{"compound": "ZnCdAgTe3", "space_group": "C2/m, no. 12", "method": "r2SCAN+rVV10", "remark": "the magnetic order is undecided", "total spin moment per formula unit [μB]": 0.15}